First-principles data

Formula & Symmetry & Method & Result \\
\hline
Gd2Cu3 & Cmce & DFT-r2SCAN & cell volume 384.8 Å³; number of formula units Z 4 \\
Ta8Zn & I4/mmm & DFT-r2SCAN & unit cell volume (Z = 2) 317.0 Å³ \\
face-centered cubic metallic silver & - & DFT-PBE & volume of the unit cell (4 atoms) 71.40 Å³; volume per atom 17.85 Å³ \\
trigonal Ta$_4$TiC$_2$N$_3$ & No. 156 & DFT-PBEsol & unit-cell volume (10 atoms) 107.1 Å³ \\
rhombohedral yttrium gallium fluoride YGaF$_6$ & No. 148 & DFT-PBE & unit cell volume (hexagonal axes, 24 atoms) 405.8 Å³ \\
cubic Ru$_2$AsSi & No. 225 & rev-vdW-DF2 & cell volume V 219.4 Å³; number of atoms in the cell 16 \\
CaCu5-type lanthanum pentanickel & - & DFT-PBEsol & unit cell volume (6 atoms) 83.06 Å³ \\
monoclinic potassium calcium lead fluoride K$_2$CaPbF$_6$ & No. 14 & DFT-r2SCAN & conventional cell volume 360.0 Å³; number of atoms in the cell 20 \\